La3PS2 (P-3m1) by r2SCAN+rVV10 -> principal component of the electric field gradient at the phosphorus site 0.51 ×10²¹ V/m², η of the EFG at P 0.00, principal component of the electric field gradient at the sulfur site -0.34 ×10²¹ V/m², η of the EFG at S 0.00, abs(CQ) for S 0.572 MHz, position of the highest-frequency peak in the sulfur NQR spectrum 0.286 MHz
PtSn4 (Ccce) by r²SCAN -> principal component of the electric field gradient at the tin site 2.82 ×10²¹ V/m², η of the EFG at Sn 0.71